Calculations on SnGaY4O (space group Cmcm) with r2SCAN yield a bandgap calculated with spin–orbit coupling (SOC) of 0.00 eV.
Calculations on tantalum triselenide (space group P2_1/m) with r²SCAN+rVV10 yield a bandgap calculated with spin–orbit coupling (SOC) of 0.00 eV.
With r2SCAN, we obtain for La2PtAu2 (space group C2/m) a bandgap calculated with spin–orbit coupling (SOC) of 0.00 eV.
Calculations on a random mixed crystal of Sc0.754Y0.246N (space group Fm-3m) with HSE06 yield a bandgap calculated with spin–orbit coupling (SOC) of 0.98 eV, a calculated min. direct E_g (sampled k-points) of 1.82 eV and a calculated bandgap bowing coefficient b of -0.14 eV.
Calculations on Zn8Ge6IrNbO24 (space group P-1) with r²SCANh yield a bandgap calculated with spin–orbit coupling (SOC) of 1.52 eV, a theoretical density of 7.11 g cm⁻³ and a decomposition energy (negative if stable) of 125 meV/atom.
Calculations on In3Au12Mg (space group P4/mmm) with r2SCAN yield a bandgap calculated with spin–orbit coupling (SOC) of 0.00 eV.
Calculations on Cu2AuSbSe4 (space group I-42m) with HSE06 yield a bandgap calculated with spin–orbit coupling (SOC) of 0.00 eV.
Calculations on SnNbTiN (space group P-6m2) with r2SCAN yield a bandgap calculated with spin–orbit coupling (SOC) of 0.00 eV.
With r²SCAN+U, we obtain for PuAc3K4O8 (space group R-3m) a bandgap calculated with spin–orbit coupling (SOC) of 1.30 eV.
With HSE06, we obtain for InAuBa2Te5 (space group Cmc2_1) a bandgap calculated with spin–orbit coupling (SOC) of 0.00 eV.
Calculations on Mn8PoO16 (space group P-1) with r²SCAN+U yield a bandgap calculated with spin–orbit coupling (SOC) of 0.00 eV.
Calculations on Sr3Os2O9 (space group R-3m) with r2SCAN yield a bandgap calculated with spin–orbit coupling (SOC) of 0.00 eV.
With r2SCAN, we obtain for Zn2La5Te (space group I4/mcm) a bandgap calculated with spin–orbit coupling (SOC) of 0.00 eV.
With HSE06, we obtain for Ba6PTe2I3 (space group C2/m) a bandgap calculated with spin–orbit coupling (SOC) of 0.00 eV.
Calculations on Np3PaNa4N8 (space group R-3m) with r2SCAN yield a bandgap calculated with spin–orbit coupling (SOC) of 0.07 eV.
Calculations on a random mixed crystal of Ba3V0.2Nb1.8O8 (space group R-3m) with HSE06 yield a bandgap calculated with spin–orbit coupling (SOC) of 5.68 eV.
With r2SCAN, we obtain for SnCu5Pt6 (space group Immm) a bandgap calculated with spin–orbit coupling (SOC) of 0.00 eV.
With r²SCAN+rVV10, we obtain for Bi6La5Ba (space group C2/m) a bandgap calculated with spin–orbit coupling (SOC) of 0.00 eV.
Calculations on InIrTi4 (space group C2/m) with r2SCAN yield a bandgap calculated with spin–orbit coupling (SOC) of 0.00 eV.
Calculations on Sn3Rh9Lu3Si2 (space group P-62m) with r2SCAN yield a bandgap calculated with spin–orbit coupling (SOC) of 0.00 eV.
With r2SCAN, we obtain for Ga2In5Au12 (space group C2/m) a bandgap calculated with spin–orbit coupling (SOC) of 0.00 eV.
With HSE06, we obtain for BiIrTh (space group F-43m) a bandgap calculated with spin–orbit coupling (SOC) of 0.00 eV.
Calculations on TaNp3U2N6 (space group C2/m) with r2SCAN yield a bandgap calculated with spin–orbit coupling (SOC) of 0.00 eV.
With HSE06, we obtain for CdCu2SiS4 (space group Pc) a bandgap calculated with spin–orbit coupling (SOC) of 2.50 eV. As measured, CdCu2SiS4 (orthorhombic, Pmn21) has a band gap of 2.45 eV.